DFT results

NaAc2FeO6 in Fm-3m, #225; PBEsol+SOC (remark: not the ground state); M_tot 2.99 μB per formula unit
hafnium monoboride in Cmcm, #63; r2SCAN; net magnetic moment 0.00 μB/formula unit
NdBi2CuO4Cl2 in I-4m2, #119; HSE06 (remark: 4f moments left out); total magnetic moment 0.00 μB per formula unit
K2Mg2W2O9 in P321, #150; r2SCAN+rVV10; magnetic moment 0.00 μB/formula unit
La2CoTiO6 in P4/mmm, #123; RPBE (remark: doubtful; another spin order may be lower); magnetic moment 0.74 μB per formula unit
Rb3BSe3 in P6_3/m, #176; HSE06; total spin moment 0.00 μB per formula unit
Ca3PdSb2 in Pnma, #62; r2SCAN+rVV10; total spin moment 0.00 μB per formula unit
WCo3B2 in R-3m; r2SCAN; net magnetic moment 0.00 μB/formula unit
LiCuFe2O4 in Pm, #6; r2SCAN+U; total spin moment per formula unit 0.00 μB
LaMg2Ni in Cmcm; PBE; total magnetic moment 0.00 μB per formula unit
Fe6GaAl in Cmmm, #65; r2SCAN; magnetic moment 14.47 μB/formula unit
ZrMn6GaSi5 in P-6m2; r2SCAN (remark: other calculations of this phase find no net moment); magnetic moment 11.69 μB/formula unit
MoTc2Si in Fm-3m; PBE; net moment per formula unit 0.00 μB
K4NiO4 in C2/m; HSE06 (remark: another spin order may be lower); net moment 2.00 μB/formula unit
Mg3MnSn2Br18 in P-1, #2; LAK (remark: another spin order may be lower); net magnetic moment 3.00 μB per formula unit
NpOs2 in Fm-3m, #225; r2SCAN+rVV10; net magnetic moment 1.9 μB/formula unit
Ca2VO4 in Fd-3m, #227; PBEsol (remark: other calculations of this phase find no net moment); magnetic moment 1.00 μB per formula unit
cadmium metagermanate ilmenite; r2SCAN; total magnetic moment per formula unit 0.00 μB
Na2LiPt2O6 in C2/m; r2SCAN; net magnetisation per formula unit 0.96 μB
AcCuO3 in Pm-3m, #221; r2SCAN+U; net magnetisation per formula unit 0.00 μB
NiZnGe in P4/mbm, #127; r2SCAN; net moment per formula unit 0.00 μB
Sc27GeN25 in P4mm; r2SCAN; total magnetic moment 0.00 μB per formula unit
Mn6S4SeTe in Cm, #8; r2SCAN (remark: not the ground state); total spin moment 30.0 μB per formula unit
Mn3HgTe4 in Pm, #6; HSE03 (remark: not the ground state); net magnetic moment 15.00 μB per formula unit
Li2CaPbF6 in Fm-3m, #225; HSE06; total spin moment 0.00 μB/formula unit
Mg2In4SeS7 in Cm; r2SCAN; magnetic moment 0.00 μB per formula unit
1T-vanadium disulfide in P-3m1, #164; r2SCAN; magnetic moment 0.98 μB per formula unit
NiHfW3O12 in Pna2_1, #33; HSE06; magnetic moment 0.00 μB/formula unit
Sr2GeReO6 in P-3m1, #164; PBEsol (remark: not the ground state); total spin moment 2.67 μB per formula unit
cubic zirconia; r2SCAN+rVV10; net magnetisation per formula unit 0.00 μB
Sr16Rh8Ta7PO48 in I4/m, #87; r2SCANh; net moment 0.00 μB/formula unit
Pd3ZnIn2 in P-3m1, #164; r2SCAN; net magnetic moment 0.00 μB per formula unit